Computed values

We ran r2SCAN on WMnPt4 (space group P4/mmm) and found that its calculated band gap with spin-orbit coupling is 0.00 eV. When BiGaO3/Ca0.5Pb0.5Hf0.75Ti0.25O3 on KTaO3(001) is calculated with a dielectric-dependent hybrid + spin-orbit coupling, the hole barrier from the first layer into the second is -0.193 eV, the calculated first layer's gap is 2.961 eV and the calculated second layer's gap is 3.365 eV. When Al$_{3}$RhY$_{2}$LaSi$_{2}$ (space group Amm2) is calculated with r2SCAN, the volume is 20.3 Å³ per atom. We ran r2SCAN on Ra$_{2}$PoF$_{8}$ (space group Imm2) and found that its electron density of states mass is 6.1 m_e, its effective density of conduction states at 300 K is 3.8e+20 per cm³, its distance to the next conduction band is 0.82 eV, its hole mass is 4.1 m_e, its hole density of states mass is 6.1 m_e and its effective density of valence states at 300 K is 3.8e+20 per cm³. We ran r2SCAN shifted to the HSE06 gap + spin-orbit coupling on NaMg2NpO6 (space group R3) and found that its onset of direct absorption at 1 per μm is 2.86 eV, its calculated onset above band gap is 0.02 eV, its onset of direct absorption at 10 per μm is 4.14 eV, its direct absorption at 589 nm is 0.00 per μm and its efficiency of an ideal solar cell 0.5 μm thick by direct absorption is 5.9 %. We ran r2SCAN+rVV10 on UCdKTe$_{3}$ (space group P2$_{1}$/m) and found that its energy above hull is 39 meV/atom, its cohesive energy is 3.59 eV/atom, its density is 5.87 g/cm³ and its formation energy with spin-orbit coupling is -0.938 eV/atom. We ran r2SCAN+rVV10 shifted to the HSE06 gap on UCaNa$_{2}$Se$_{4}$ (space group P2/m) and found that its calculated onset above band gap is 0.45 eV, its onset of direct absorption at 10 per μm is 3.27 eV, its direct absorption at 589 nm is 0.00 per μm and its efficiency of an ideal solar cell 0.5 μm thick by direct absorption is 7.3 %. We ran r2SCAN + spin-orbit coupling on free carriers (electrons) in LuHCl (space group R$\bar{3}$m) (remark: The undoped crystal's own electrons and holes change the coefficient by 10 μV/K or more up to 10²¹ per cm³ at 300 K, up to 10²¹ at 600 K and up to 10²¹ at 900 K, and the second set's often at heavier doping and lower temperature too. Those values hang on the overlap, and on giving electrons and holes the same relaxation time. r2SCAN can close a real gap. HSE06 gives these bands no gap) and found that its highest power factor over relaxation time (300 K) is 3.3 ×10¹⁰ W/(m K² s), its highest power factor over relaxation time (600 K) is 9.3 ×10¹⁰ W/(m K² s) and its highest power factor over relaxation time (900 K) is 15 ×10¹⁰ W/(m K² s). When Cu3Ag (space group P-6m2) is calculated with HSE06, the density of states within about 0.2 eV of the Fermi level is 0.240 states/eV per atom, the mean Fermi velocity is 12.90 10⁵ m/s, the shear modulus (Hill average) is 36.13 GPa, the Young's modulus (Hill average) is 97.74 GPa, the elastic constant C11 is 169.4 GPa and the elastic constant C12 is 97.82 GPa. When free holes in Te$_{2}$SO$_{7}$ (space group Pmn2$_{1}$) is calculated with r2SCAN + spin-orbit coupling, the Seebeck coefficient at 300 K (doping 1e+18 per cm³) is 643 μV/K, the Seebeck coefficient at 300 K (doping 1e+19 per cm³) is 445 μV/K, the Seebeck coefficient at 300 K (doping 1e+20 per cm³) is 255 μV/K and the Seebeck coefficient at 300 K (doping 1e+21 per cm³) is 93 μV/K. When the cubic ZrC(100)/cubic LaMg(110) interface is calculated with r2SCAN+rVV10, the work of separation is 2.26 J/m², the shortest distance across is 2.23 Å and the contact potential is 0.73 eV. When a Sc-on-As antisite defect in NH$_{4}$ScAs$_{2}$O$_{7}$ (space group P2$_{1}$/c) (Wyckoff 4e, x = 0.44, y = 0.63, z = 0.69, equilibrated with the competing phases the compound would decompose into) is calculated with r2SCAN with HSE06 band edges (remark: further charges may be stable; The perfect crystal gains by a distortion that a defect or a carrier set off in another calculation, so it is probably unstable at 0 K, and these numbers are for the undistorted form; From another starting structure this defect rearranged the whole cell, so a lower form exists, its energies are upper limits, and its levels may be wrong), the formation energy with Fermi level in mid gap is 3.93 eV. We ran r2SCAN on BaB$_{2}$F$_{8}$ (space group C2/m) and found that its highest phonon frequency is 1217 cm-1, its highest longitudinal phonon frequency at gamma is 1214 cm-1, its mean phonon frequency is 427 cm-1, its Debye temperature of the mean phonon frequency is 820 K, its widest phonon gap is 235 cm-1 and its zero point energy is 79.5 meV/atom. When Mn3Fe2Co (space group Cm) is calculated with PBEsol, the calculated band gap is 0.00 eV. We ran r2SCAN+rVV10 on amorphous Ge$_{0.29}$Te$_{0.07}$S$_{0.64}$ (remark: a learned potential made the glass; its conductivities tend to be high) and found that its Cahill-Pohl minimum thermal conductivity at 300 K is 0.32 W/(m K), its Cahill-Pohl minimum thermal conductivity at high temperature is 0.33 W/(m K), its longitudinal speed of sound is 2.62 km/s and its transverse speed of sound is 1.44 km/s. When Gd$_{5}$Ge$_{3}$O (space group P6$_{3}$/mcm) is calculated with r2SCAN, the volume is 22.3 Å³ per atom.